Simulation summary

## Hg₃K₂S₄ (Ibam)
r²SCAN results
relative mass taken up as O₂ in the first step: 7.9 %

## Cu3SiBS5 (P1)
r²SCAN+rVV10 results
density ρ: 4.08 g/cm³
energy relative to competing phases: 30 meV/atom
cohesive energy of the solid: 4.39 eV per atom

## SeO₂ (selenium(IV) oxide) (Pnma)
r²SCAN+rVV10 results
total magnetic moment per atom: 0.00 μB per atom

## Pt₂Rh (P3̄m1), under +1.5% of biaxial strain in the (0001) plane ({111} on the underlying cubic axes)
GGA-PBE results
average DOS within approximately ±0.4 eV of the Fermi level: 1.667 states/eV per atom

## YRh3C (Pm-3m)
phonons alone in r²SCAN, at 300 K results
electron mean free path λ at 300 K (r2SCAN): 46.6 nm

## Nb2O5 (Cmmm), +2.4% uniaxial strain along [100]
HSE06@PBE results
computed band-gap energy: 3.32 eV
experiment: unstrained Nb2O5 (phase not stated): band gap 3.4 eV (approximate)

## RbCsS (P6̄2m)
r²SCAN+rVV10 results
density ρ: 3.83 g/cm³
cohesive energy of the solid: 2.83 eV per atom

## Cr₂Eu₄N₅H₃ (Pmmm)
r²SCAN results
atomic volume: 12.0 A^3/atom

## Ag₃KO₂ (Fd3̄m)
r²SCAN with independent particles and HSE06's gap, where absorption reaches 1 per μm results
optical absorption edge taken at α = 1 μm⁻¹: 1.57 eV

## In2Ga3AsN4 (P1), +2.4% uniaxial strain along [001]
GGA-PBE results
remark: doubtful: the gap is so narrow that the bands may be inverted
CBM effective mass: 0.03 m_0

## FeNiMgO₄ (Imma)
r²SCAN+U results
total magnetic moment per atom: 0.29 μB per atom

## NbTaN₂ (P6̄m2), on the lattice of TaNbC2
GGA-PBEsol results
mean nearest-neighbor separation: 2.253 Å
average distance from the N site to its 6 nearest neighbors: 2.257 Å

## Nb₂Mn₄O₁₃ (C2/m)
r²SCAN results
density ρ: 4.49 g/cm³
energy relative to competing phases: 146 meV/atom
cohesive energy of the solid: 5.49 eV per atom

## Cu₃Gd₂Li₁₅ (P4/mmm)
r²SCAN+rVV10 results
remark: the magnetic order is undecided
total magnetic moment per atom: 0.74 μB per atom

## TlBe₂Ni₄Mn₃ (I4/mmm)
r²SCAN+rVV10 results
atomic volume: 12.7 A^3/atom

## Zr2N2S (P63/mmc)
GGA-PBE results
density ρ: 5.49 g/cm³
energy relative to competing phases: -163 meV/atom
cohesive energy of the solid: 6.91 eV per atom

## Ta₃O₇F (Pmma)
r²SCAN+rVV10 results
lowest optical phonon frequency: 37 1/cm
highest optical phonon frequency for q → 0 including the nonanalytic term: 1003 1/cm

## TlSnSbSe3 (P3m1)
r²SCAN+rVV10 results
density ρ: 6.77 g/cm³
energy relative to competing phases: 18 meV/atom
cohesive energy of the solid: 3.19 eV per atom
electronic density of states at the Fermi level N(EF): 0.00 per eV per atom

## MoWS₂Se₂ (P6̄m2), substitutional niobium impurity at the tungsten site (Nb_{W}), 1 in 4
LDA results
remark: doubtful: it includes the strain energy of another functional's geometry
substitution energy E_sub: -1.06 eV

## langbeinite (sulfate of potash magnesia)
r²SCAN results
fully quasi-harmonic mean linear thermal expansivity at T = 300 K computed with r2SCAN: 14.0 ppm/°C
degree of cancellation of the positive thermal expansivity contribution by negative-γ phonon modes at T = 300 K (r2SCAN meta-GGA): 5 %
experiment: linear thermal expansion coefficient 13 10⁻⁶/K (langbeinite, 298 K)

## InB₃P₄ (P4̄m2)
GFN1-xTB (tight binding) results
remark: without LO-TO splitting
maximum zone-center phonon frequency (no LO-TO splitting): 706 1/cm

## fluorite cadmium(II) fluoride (Fm3̄m), at 3 GPa
GGA-PBEsol results
harmonic average of the effective mass of holes over crystal directions: 2.762 m_0

## CsSbO(OH)4 (I222)
HSE06, of the electrons alone, at long wavelengths results
birefringence Δn: 0.042
refractive index: 1.676

## Li2CuGe (F-43m)
PET-OMAD-S (machine-learned potential) results
heat of formation: -0.34 eV per atom